First-principles data

orthorhombic Au4Fr4SSe3 (Imm2, orthorhombic); PBEsol; harmonic average of the effective mass of holes over crystal directions 0.771 m_e; ω_max(Γ) of the simulation cell 326.8 cm-1; formation energy referenced to the Cmcm phases of FrAuSe and FrAuS 0.814 meV per atom
trigonal BaGaHSn (P3m1, trigonal); r²SCAN; harmonic average of the effective mass of holes over crystal directions 0.069 m_e
Ag4ScGaB2S8 (C2); SCAN+rVV10; harmonic average of the effective mass of holes over crystal directions 1.328 m_e
trigonal H2O6P2Zr (P-3, trigonal), freestanding sheet, 2-layer; r2SCAN+D3(BJ) (remark: doubtful); harmonic average of the effective mass of holes over crystal directions 2.780 m_e
cubic FeLaO6Sr2 (Fm-3m, cubic); r²SCAN (remark: not the ground state; doubtful); harmonic average of the effective mass of holes over crystal directions 1.809 m_e
tetragonal Cd2Mg3Te6Zn (P-4m2, tetragonal); r²SCAN; harmonic average of the effective mass of holes over crystal directions 0.345 m_e
monoclinic LaMoN3 (P2_1/m, monoclinic), +2% isotropic strain within the (001) plane; r²SCAN (remark: doubtful); harmonic average of the effective mass of holes over crystal directions 1.085 m_e
C4H7BrINS2 (Cc), -4.5% uniaxial strain along [100], other dimensions held; rVV10; harmonic average of the effective mass of holes over crystal directions 1.946 m_e; elastic strain energy 1.794 meV per atom; σ (uniaxial, tension positive) -0.983 GPa
tetragonal AlCuHg2Te4 (I-42m, tetragonal); r²SCAN; harmonic average of the effective mass of holes over crystal directions 0.115 m_e
orthorhombic F5GaZn (Immm, orthorhombic); GLLB-SC; harmonic average of the effective mass of holes over crystal directions 3.754 m_e
cubic O6PbSnTi2 (Fm-3m, cubic); TASK; harmonic average of the effective mass of holes over crystal directions 0.454 m_e
brownmillerite barium indium oxide, +1% isotropic strain within the (001) plane; r²SCAN (remark: doubtful); harmonic average of the effective mass of holes over crystal directions 0.737 m_e